DFT results

Crystal	Space group	Functional	Ratio of the lowest phonon gap's upper edge to its lower (1 if there is no gap) by a learned potential	Zero-point energy by a learned potential [meV per atom]	Vibrational entropy at 298 K by a learned potential [J/(mol K)]
TiGeF6	Cc, No. 9	a learned potential, harmonic, on a structure that the potential relaxed and DFT didn't	1.05	53.5	212.0
Si27O52	C2	a learned potential, harmonic, on a structure that the potential relaxed and DFT didn't	1.18	105.9	1082
Sn2InCo	C2/m, No. 12	PET-OMat, harmonic, on a structure that the potential relaxed and DFT didn't	1	22.5	164.0
CsSb2S4	P-1, No. 2	a learned potential, harmonic, on a structure that the potential relaxed and DFT didn't	1.03	31.1	261.8
PbNi2Gd3	Pnma, No. 62	PET-OMat, harmonic, on a structure that the potential relaxed and DFT didn't	1.04	17.9	277.8
ZrZnBi2O6	P21/c, No. 14	PET-MAD, harmonic, on a structure that the potential relaxed and DFT didn't	1	50.4	259
InBeHgNaTe4	I-4, No. 82	a learned potential, harmonic, on a structure that the potential relaxed and DFT didn't	1.14	27.5	337.6
La3ScGe3	R3c	PET-MAD, harmonic, on a structure that the potential relaxed and DFT didn't	1.06	21.6	292.6
Cu2Hg2SiSe5	P-4	PET-MAD, harmonic, on a structure that the potential relaxed and DFT didn't	1.56	26.7	412
WCu3As4	Cm	PET-MAD, harmonic, on a structure that the potential relaxed and DFT didn't	1	29.5	277.6
Ti3O3N2	Cmcm, No. 63	a learned potential, harmonic, on a structure that the potential relaxed and DFT didn't	1	77.6	121.6
La2TbTiO6	Pmc21	PET-OMat, harmonic, on a structure that the potential relaxed and DFT didn't	1	49.7	251